At the DFT-r2SCAN level, La2Co15Cu2 (space group R-3m) shows a La 5d contribution to N(EF) in states per eV per La atom of 0.44, a La 4f contribution to N(EF) in states per eV per La atom of 0.081, a Co 3d contribution to N(EF) in states per eV per Co atom of 0.71 and a Cu 3d contribution to N(EF) in states per eV per Cu atom of 0.077.

According to DFT-r2SCAN, orthorhombic MgScZr2N4 (space group Imma) has a Sc 3d contribution to N(EF) in states per eV per Sc atom of 0.27, a Zr 4d contribution to N(EF) in states per eV per Zr atom of 0.33 and a N 2p contribution to N(EF) in states per eV per N atom of 0.061.

According to DFT-r2SCAN, monoclinic SrPdAu11 (space group C2/m) has a Sr 4d contribution to N(EF) in states per eV per Sr atom of 0.24, a Pd 4d contribution to N(EF) in states per eV per Pd atom of 0.31 and an Au 5d contribution to N(EF) in states per eV per Au atom of 0.080.

According to r2SCAN+rVV10, monoclinic SnBi2 (space group C2/m) has a Sn 5s contribution to N(EF) in states per eV per Sn atom of 0.083, a Sn 5p contribution to N(EF) in states per eV per Sn atom of 0.38, a Bi 6s contribution to N(EF) in states per eV per Bi atom of 0.038 and a Bi 6p contribution to N(EF) in states per eV per Bi atom of 0.46.

According to DFT-r2SCAN, cubic Co2NbGa (space group Fm-3m) has a Co 3d contribution to N(EF) in states per eV per Co atom of 0.16, a Nb 4d contribution to N(EF) in states per eV per Nb atom of 0.32, a Ga 4s contribution to N(EF) in states per eV per Ga atom of 0.004 and a Ga 4p contribution to N(EF) in states per eV per Ga atom of 0.097.

At the DFT-r2SCAN level, tetragonal Ni7ZnP2 (space group I4/mmm) shows a Ni 3d contribution to N(EF) in states per eV per Ni atom of 0.51, a Zn 3d contribution to N(EF) in states per eV per Zn atom of 0.018 and a P 3p contribution to N(EF) in states per eV per P atom of 0.35.

According to DFT-r2SCAN, trigonal LaScNi2As2 (space group P-3m1) has a La 5d contribution to N(EF) in states per eV per La atom of 0.57, a La 4f contribution to N(EF) in states per eV per La atom of 0.035, a Sc 3d contribution to N(EF) in states per eV per Sc atom of 0.33, a Ni 3d contribution to N(EF) in states per eV per Ni atom of 0.20, an As 4s contribution to N(EF) in states per eV per As atom of 0.002 and an As 4p contribution to N(EF) in states per eV per As atom of 0.083.

At the DFT-r2SCAN level, tetragonal CaRh4Ge6 (space group I-42m) shows a Ca 3d contribution to N(EF) in states per eV per Ca atom of 0.10, a Rh 4d contribution to N(EF) in states per eV per Rh atom of 0.17, a Ge 4s contribution to N(EF) in states per eV per Ge atom of 0.018 and a Ge 4p contribution to N(EF) in states per eV per Ge atom of 0.15.

According to DFT-r2SCAN, cubic SrPtP (space group P213) has a Sr 4d contribution to N(EF) in states per eV per Sr atom of 0.20, a Pt 5d contribution to N(EF) in states per eV per Pt atom of 0.18 and a P 3p contribution to N(EF) in states per eV per P atom of 0.21.

According to DFT-r2SCAN, MgCoGe (space group Pnma) has a Co 3d contribution to N(EF) in states per eV per Co atom of 0.70, a Ge 4s contribution to N(EF) in states per eV per Ge atom of 0.023 and a Ge 4p contribution to N(EF) in states per eV per Ge atom of 0.26.